CdO6Sb2 in P-31m, no. 162 | r2SCAN | entropy of lattice vibrations at 50 K: 13.5 J/(mol K) | entropy of lattice vibrations at 100 K: 45.0 J/(mol K) | entropy of lattice vibrations at 200 K: 111.6 J/(mol K) | entropy of lattice vibrations at 298 K: 171.0 J/(mol K) | entropy of lattice vibrations at 600 K: 302.4 J/(mol K) | entropy of lattice vibrations at 1000 K: 411.3 J/(mol K)
BaSb2O6 in P-31m | r2SCAN | entropy of lattice vibrations at 50 K: 18.9 J/(mol K) | entropy of lattice vibrations at 100 K: 54.9 J/(mol K) | entropy of lattice vibrations at 200 K: 124.2 J/(mol K) | entropy of lattice vibrations at 298 K: 184.5 J/(mol K) | entropy of lattice vibrations at 600 K: 317.7 J/(mol K) | entropy of lattice vibrations at 1000 K: 425.7 J/(mol K)
Al2CoY in Cmcm, no. 63 | r2SCAN | entropy of lattice vibrations at 50 K: 7.2 J/(mol K) | entropy of lattice vibrations at 100 K: 30.8 J/(mol K) | entropy of lattice vibrations at 200 K: 77.6 J/(mol K) | entropy of lattice vibrations at 298 K: 112.0 J/(mol K) | entropy of lattice vibrations at 600 K: 178.4 J/(mol K) | entropy of lattice vibrations at 1000 K: 228.4 J/(mol K)
layered perovskite Li2O7SrTa2 in Cmcm, no. 63 | r2SCAN | entropy of lattice vibrations at 50 K: 14 J/(mol K) | entropy of lattice vibrations at 100 K: 59 J/(mol K) | entropy of lattice vibrations at 200 K: 158 J/(mol K) | entropy of lattice vibrations at 298 K: 242 J/(mol K) | entropy of lattice vibrations at 600 K: 424 J/(mol K) | entropy of lattice vibrations at 1000 K: 569 J/(mol K)
Ca3Li4N6Si2 in C2/m, no. 12 | r2SCAN | entropy of lattice vibrations at 50 K: 9 J/(mol K) | entropy of lattice vibrations at 100 K: 42 J/(mol K) | entropy of lattice vibrations at 200 K: 135 J/(mol K) | entropy of lattice vibrations at 298 K: 225 J/(mol K) | entropy of lattice vibrations at 600 K: 438 J/(mol K) | entropy of lattice vibrations at 1000 K: 616 J/(mol K)
Ca2Cr2O5 in Ima2 | r2SCAN+U | entropy of lattice vibrations at 50 K: 7.2 J/(mol K) | entropy of lattice vibrations at 100 K: 37.8 J/(mol K) | entropy of lattice vibrations at 200 K: 110.7 J/(mol K) | entropy of lattice vibrations at 298 K: 173.7 J/(mol K) | entropy of lattice vibrations at 600 K: 310.5 J/(mol K) | entropy of lattice vibrations at 1000 K: 420.3 J/(mol K)
Ag2ZnSiTe4 in I-4 | r2SCAN+rVV10 | entropy of lattice vibrations at 50 K: 72.8 J/(mol K) | entropy of lattice vibrations at 100 K: 156.8 J/(mol K) | entropy of lattice vibrations at 200 K: 271.2 J/(mol K) | entropy of lattice vibrations at 298 K: 345.6 J/(mol K) | entropy of lattice vibrations at 600 K: 481.6 J/(mol K) | entropy of lattice vibrations at 1000 K: 583.2 J/(mol K)
La3MnS6 in Cmc21 | r2SCAN+rVV10 | entropy of lattice vibrations at 50 K: 41 J/(mol K) | entropy of lattice vibrations at 100 K: 119 J/(mol K) | entropy of lattice vibrations at 200 K: 249 J/(mol K) | entropy of lattice vibrations at 298 K: 339 J/(mol K) | entropy of lattice vibrations at 600 K: 507 J/(mol K) | entropy of lattice vibrations at 1000 K: 633 J/(mol K)
ordered Mg0.75Zn0.25O in Cmmm, no. 65 | r2SCAN | entropy of lattice vibrations at 50 K: 0.6 J/(mol K) | entropy of lattice vibrations at 100 K: 4.6 J/(mol K) | entropy of lattice vibrations at 200 K: 18.0 J/(mol K) | entropy of lattice vibrations at 298 K: 31.6 J/(mol K) | entropy of lattice vibrations at 600 K: 61.6 J/(mol K) | entropy of lattice vibrations at 1000 K: 86.0 J/(mol K)
K3Rh(C2O4)2Cl2·4H2O in C2/m, no. 12 | r2SCAN | entropy of lattice vibrations at 50 K: 69 J/(mol K) | entropy of lattice vibrations at 100 K: 198 J/(mol K) | entropy of lattice vibrations at 200 K: 417 J/(mol K) | entropy of lattice vibrations at 298 K: 588 J/(mol K) | entropy of lattice vibrations at 600 K: 954 J/(mol K) | entropy of lattice vibrations at 1000 K: 1266 J/(mol K)
AsBa2GaSn in P21/m, no. 11 | r2SCAN+rVV10 | entropy of lattice vibrations at 50 K: 43.5 J/(mol K) | entropy of lattice vibrations at 100 K: 103.0 J/(mol K) | entropy of lattice vibrations at 200 K: 180.0 J/(mol K) | entropy of lattice vibrations at 298 K: 228.0 J/(mol K) | entropy of lattice vibrations at 600 K: 314.0 J/(mol K) | entropy of lattice vibrations at 1000 K: 377.5 J/(mol K)
Ag2GeMgS4 in I-4, no. 82 | r2SCAN | entropy of lattice vibrations at 50 K: 48.8 J/(mol K) | entropy of lattice vibrations at 100 K: 108.0 J/(mol K) | entropy of lattice vibrations at 200 K: 203.2 J/(mol K) | entropy of lattice vibrations at 298 K: 272.0 J/(mol K) | entropy of lattice vibrations at 600 K: 404.0 J/(mol K) | entropy of lattice vibrations at 1000 K: 504.8 J/(mol K)
AlN in Fm-3m | r2SCAN | entropy of lattice vibrations at 50 K: 0.2 J/(mol K) | entropy of lattice vibrations at 100 K: 1.4 J/(mol K) | entropy of lattice vibrations at 200 K: 9.6 J/(mol K) | entropy of lattice vibrations at 298 K: 20.0 J/(mol K) | entropy of lattice vibrations at 600 K: 47.0 J/(mol K) | entropy of lattice vibrations at 1000 K: 70.6 J/(mol K); vs experiment: AlN (P63mc): standard entropy 20.17 J/(mol K) (298.15 K)
vysotskite (PdS) | r2SCAN | entropy of lattice vibrations at 50 K: 4.6 J/(mol K) | entropy of lattice vibrations at 100 K: 16.0 J/(mol K) | entropy of lattice vibrations at 200 K: 37.8 J/(mol K) | entropy of lattice vibrations at 298 K: 54.4 J/(mol K) | entropy of lattice vibrations at 600 K: 87.0 J/(mol K) | entropy of lattice vibrations at 1000 K: 112.0 J/(mol K); vs experiment: standard entropy 46 J/(mol K) (298 K)
GaHKP in P3m1, no. 156 | r2SCAN | entropy of lattice vibrations at 50 K: 12.0 J/(mol K) | entropy of lattice vibrations at 100 K: 36.0 J/(mol K) | entropy of lattice vibrations at 200 K: 74.8 J/(mol K) | entropy of lattice vibrations at 298 K: 102.8 J/(mol K) | entropy of lattice vibrations at 600 K: 160.4 J/(mol K) | entropy of lattice vibrations at 1000 K: 207.6 J/(mol K)
AlO4V in Cmcm, no. 63 | r2SCAN | entropy of lattice vibrations at 50 K: 1.8 J/(mol K) | entropy of lattice vibrations at 100 K: 12.6 J/(mol K) | entropy of lattice vibrations at 200 K: 48.0 J/(mol K) | entropy of lattice vibrations at 298 K: 82.8 J/(mol K) | entropy of lattice vibrations at 600 K: 166.2 J/(mol K) | entropy of lattice vibrations at 1000 K: 237.0 J/(mol K)
B4Ir5 in P63/mmc, no. 194 | r2SCAN | entropy of lattice vibrations at 50 K: 21.6 J/(mol K) | entropy of lattice vibrations at 100 K: 72.9 J/(mol K) | entropy of lattice vibrations at 200 K: 162.9 J/(mol K) | entropy of lattice vibrations at 298 K: 232.2 J/(mol K) | entropy of lattice vibrations at 600 K: 373.5 J/(mol K) | entropy of lattice vibrations at 1000 K: 484.2 J/(mol K)
AuSi3Sr in I4mm, no. 107 | r2SCAN | entropy of lattice vibrations at 50 K: 17.0 J/(mol K) | entropy of lattice vibrations at 100 K: 52.5 J/(mol K) | entropy of lattice vibrations at 200 K: 114.5 J/(mol K) | entropy of lattice vibrations at 298 K: 158.0 J/(mol K) | entropy of lattice vibrations at 600 K: 241.5 J/(mol K) | entropy of lattice vibrations at 1000 K: 304.5 J/(mol K)
InTe in R3m, no. 160 | r2SCAN+rVV10 | entropy of lattice vibrations at 50 K: 19.4 J/(mol K) | entropy of lattice vibrations at 100 K: 42.4 J/(mol K) | entropy of lattice vibrations at 200 K: 73.0 J/(mol K) | entropy of lattice vibrations at 298 K: 92.0 J/(mol K) | entropy of lattice vibrations at 600 K: 126.4 J/(mol K) | entropy of lattice vibrations at 1000 K: 151.8 J/(mol K); vs experiment: InTe (I4/mcm): standard entropy 25.26 cal/(mol K) (298 K)
Sr2MgMoO6 in P21/c | r2SCAN | entropy of lattice vibrations at 50 K: 16 J/(mol K) | entropy of lattice vibrations at 100 K: 58 J/(mol K) | entropy of lattice vibrations at 200 K: 144 J/(mol K) | entropy of lattice vibrations at 298 K: 215 J/(mol K) | entropy of lattice vibrations at 600 K: 367 J/(mol K) | entropy of lattice vibrations at 1000 K: 489 J/(mol K)
GeS2Sr2Te2 in P21/m, no. 11 | r2SCAN+rVV10 | entropy of lattice vibrations at 50 K: 49.7 J/(mol K) | entropy of lattice vibrations at 100 K: 118.3 J/(mol K) | entropy of lattice vibrations at 200 K: 215.6 J/(mol K) | entropy of lattice vibrations at 298 K: 280.0 J/(mol K) | entropy of lattice vibrations at 600 K: 398.3 J/(mol K) | entropy of lattice vibrations at 1000 K: 486.5 J/(mol K)
Ba2LaMnSe5 in Cmc21, no. 36 | r2SCAN+rVV10 | entropy of lattice vibrations at 50 K: 66.6 J/(mol K) | entropy of lattice vibrations at 100 K: 167.4 J/(mol K) | entropy of lattice vibrations at 200 K: 304.2 J/(mol K) | entropy of lattice vibrations at 298 K: 389.7 J/(mol K) | entropy of lattice vibrations at 600 K: 543.6 J/(mol K) | entropy of lattice vibrations at 1000 K: 657.9 J/(mol K)
Mn3S6Ti in R3, no. 146 | r2SCAN | entropy of lattice vibrations at 50 K: 20 J/(mol K) | entropy of lattice vibrations at 100 K: 81 J/(mol K) | entropy of lattice vibrations at 200 K: 202 J/(mol K) | entropy of lattice vibrations at 298 K: 290 J/(mol K) | entropy of lattice vibrations at 600 K: 456 J/(mol K) | entropy of lattice vibrations at 1000 K: 582 J/(mol K)
IrMgO6Rh2 in R3, no. 146 | r2SCAN | entropy of lattice vibrations at 50 K: 6 J/(mol K) | entropy of lattice vibrations at 100 K: 29 J/(mol K) | entropy of lattice vibrations at 200 K: 94 J/(mol K) | entropy of lattice vibrations at 298 K: 157 J/(mol K) | entropy of lattice vibrations at 600 K: 303 J/(mol K) | entropy of lattice vibrations at 1000 K: 424 J/(mol K)